Mg₃ZnO₄ [Pm3̄m] by r2SCAN meta-GGA => energy of formation -2.6 eV/atom
MnGe [P213], +3% uniaxial strain along [001] by PBEsol+DMFT => largest lasting moment of a d shell in the paramagnet 1.369 μB, largest instantaneous moment of a d shell 2.344 μB, mass enhancement of the quasiparticles 2.925
HfIn₂ [Cmcm] by r2SCAN meta-GGA => states at Fermi level with spin-orbit coupling 0.58 per eV per atom
CsU(AsO4)2 [P-3m1] by r²SCAN+U => mean electron mass 3.10 m_e
Zr6C3O2 [C2/m] by MACE-MPA-0 (machine-learned potential) => bulk modulus 181 GPa
Y4InSe3 [I4/mmm] by r²SCAN+rVV10 => volume 25 Å³/atom
frankdicksonite (barium difluoride) by GGA-PBE => calculated band gap 6.7 eV; vs experiment: band gap = 10.6 eV
Ruddlesden–Popper Ba₃Sn₂O₇, T/K = 600 by r2SCAN meta-GGA => median free path (heat carriers) 16 nm, median speed (heat carriers) 2.9 km/s, median lifetime (heat carriers) 5.6 ps
Ga2O3 [R-3] by r2SCAN meta-GGA => electrons per atom (filled shells, Ga 4s) 0.5, band centre from the valence band top (filled shells, Ga 4s) -5.35 eV, electrons per atom (filled shells, Ga 4p) 0.7, band centre from the valence band top (filled shells, Ga 4p) -3.26 eV, electrons per atom (filled shells, O 2p) 4.9, band centre from the valence band top (filled shells, O 2p) -2.15 eV
Zr2Sn3S5Se5 [P3m1], Br substituting for Se (site 5 of 5), 1 in 15 by DFT-LDA (remark: doubtful: it includes the strain energy of another functional's geometry) => substitution energy -0.8 eV
Sr₂Zr₇O₁₆ [R3̄] by r2SCAN meta-GGA => hole Frohlich coupling 4.68, hole polaron binding 400 meV, mean longitudinal polar phonon 80 meV
AgCuAl₂Se₄ [I4̄2m] by r2SCAN meta-GGA => electron Frohlich coupling 0.277, electron polaron binding 11 meV, electron polaron mass 0.17 m_e, hole Frohlich coupling 0.629, hole polaron binding 24 meV, hole polaron mass 1.0 m_e
Ba₆PdPt₂Ag [R3] by r2SCAN meta-GGA => mean Bader basin volume (Ba) 37.3 Å³, mean Bader basin volume (Pd) 45.2 Å³, mean Bader basin volume (Pt) 45.6 Å³, mean Bader basin volume (Ag) 51.0 Å³
TiAl₂ [I4₁/amd] by r2SCAN meta-GGA => net moment 0.0 μB/atom
AgMoTeO₆ [P3̄1c] by r²SCAN and HSE06 => electronic permittivity 5.09, ionic permittivity 8.21, refractive index 2.26, birefringence 0.492, reflectance below the gap 0.149, electronic polarisability 16.7 Å³ per formula unit
BaMgIn₁₁ [C2/m] by r2SCAN meta-GGA => plasma frequency 5.32 eV, rms Fermi velocity 8.54 ×10⁵ m/s, resistivity times mean free path 15.7 ×10⁻¹⁶ Ω m², lowest plasma frequency 5.20 eV, highest plasma frequency 5.56 eV, resistivity times mean free path along best axis 14.7 ×10⁻¹⁶ Ω m²